* Fe₃Zn in R3̄m: r²SCAN density of states N(E) averaged over approximately EF ± 0.4 eV 0.688 states/eV per atom, degree of spin polarisation around EF -69.70 %, largest atomic spin magnetic moment 2.727 μ_B
* Ca₂ScPd₄Ge₃ in P4̄m2, neutral Ge on the Pd site (site 1 of 3), 30-atom supercell: HSE06 density of states N(E) averaged over approximately EF ± 0.4 eV 0.423 states/eV per atom
* HfCdGa2 in C2/m: MVS density of states N(E) averaged over approximately EF ± 0.4 eV 0.284 states/eV per atom
* ordered Sb₀.₇₅As₀.₂₅Bi₃ in R3m: LDA (remark: doubtful) density of states N(E) averaged over approximately EF ± 0.4 eV 0.207 states/eV per atom
* fluorite-type PtSn2 in Fm-3m, Cd substituting for Pt, 1 in 8: LDA (remark: doubtful) density of states N(E) averaged over approximately EF ± 0.4 eV 0.439 states/eV per atom
* Ca4Al3Si in Pmm2, As substituting for Si, 1 in 4: BEEF-vdW density of states N(E) averaged over approximately EF ± 0.4 eV 0.578 states/eV per atom
* Au₈Zn₃ in C2/m: TM density of states N(E) averaged over approximately EF ± 0.4 eV 0.262 states/eV per atom
* Mg₃Pt₂Au in P4/mmm: PBEsol density of states N(E) averaged over approximately EF ± 0.4 eV 0.257 states/eV per atom